[r²SCAN] Ir2 Ti1 Zr1 in Cmcm, no. 63: R at λ = 450 nm = 51 %, R at λ = 550 nm = 51 %, R at λ = 633 nm = 52 %, R at λ = 650 nm = 52 %
[r2SCAN+U] Fe2 O7 P2 in P2₁/c, no. 14: F_vib(50 K) = 89 meV atom⁻¹, F_vib(100 K) = 88 meV atom⁻¹, F_vib(200 K) = 80 meV atom⁻¹, F_vib(298 K) = 65 meV atom⁻¹, F_vib(600 K) = -10 meV atom⁻¹, F_vib(1000 K) = -163 meV atom⁻¹
[r²SCAN] Ag2 Ga4 Sc3 in C2/m, no. 12: CIELAB lightness L* = 76, a* (CIELAB colour) = 0.00, b* = 3, CIELAB chroma C* = 3
[r²SCAN] N6 Na3 Ta1 U2 in C2/m, no. 12: electron DOS effective mass = 2.2 mₑ, conduction-band effective DOS at room temperature = 8.1e+19 cm⁻³, gap to the next-higher conduction band in the same spin channel = 0.39 eV, hole effective mass = 22 mₑ, hole density-of-states effective mass = 25 mₑ, hole effective density of states (Nv) at room temperature = 3.1e+21 cm⁻³
[r²SCAN] rhombohedral double perovskite Ba₂BiTaO₆: highest polar longitudinal optical phonon frequency = 641 cm^-1
[r2SCAN+U+rVV10] F8 Nb1 Ni1 in P2₁2₁2, no. 18 (remark: the magnetic order is undecided): max. atomic moment = 1.00 Bohr magnetons, magnetization = 0.10 T, ferromagnetic stabilization energy relative to the lowest competing magnetic order = 0.0 meV per magnetic atom
[r2SCAN+rVV10 shifted to the HSE06 gap] C₁₂H₁₃NO₈ in P1̄, no. 2: refractive index at 589 nm nearly normal to the bc plane = 1.53, refractive index at 589 nm at 30° to the c axis = 1.80, refractive index for 589 nm light polarised at an angle of 24° to the b-axis = 1.85
[r2SCAN+rVV10] As4 Ge1 Te7 in P3̄m1, no. 164: E above hull = 21 meV atom⁻¹, E_coh = 2.82 eV atom⁻¹, ρ = 6.30 g cm⁻³, E_form (SOC) = 0.007 eV atom⁻¹
[r2SCAN+U] Al1 F5 V1 in Immm, no. 71: bulk modulus B0 = 112 GPa
[r²SCAN] Co5 La1 P3 in Cmcm, no. 63: mean atomic volume = 13.1 Å³/atom
[r²SCAN] Mo1 Nb1 Ti1 in P3m1, no. 156: ρ = 7.85 g cm⁻³, signed distance to the hull of all other phases (positive above) = 18 meV atom⁻¹, E_coh = 5.66 eV atom⁻¹, density of states at the Fermi energy = 1.11 per eV per atom
[r²SCAN] YAg3In2 in P-3m1: bulk modulus B0 = 78 GPa
[r2SCAN+U] Fe2 O6 Pa1 Ti1 in P1, no. 1: electron DOS effective mass = 17 mₑ, conduction-band effective DOS at room temperature = 1.8e+21 cm⁻³, gap to the next-higher conduction band in the same spin channel = 0.27 eV, separation between the spin-up and spin-down conduction band minima = 0.09 eV, hole effective mass = 11 mₑ, hole density-of-states effective mass = 6.8 mₑ
[r²SCAN] Mn1 O4 Sr2(001) in I4/mmm, no. 139: surface formation energy = 0.66 J m-2
[r2SCAN+rVV10] C₄H₄BaO₆ in P2₁2₁2₁, no. 19: shear modulus = 20.9 GPa, E-modulus = 54.1 GPa, Poisson's ratio σ = 0.30, ρ = 3.12 g cm⁻³, bulk modulus of elasticity = 41.9 GPa, A^U = 1.1
[HSE] Cl6 Ge1 Tl1 Tm1 in P312, no. 149 (remark: 4f levels left out): calculated lowest direct bandgap = 4.79 eV, calculated band gap with SOC = 4.40 eV, calculated smallest direct gap including spin–orbit coupling (SOC) = 4.63 eV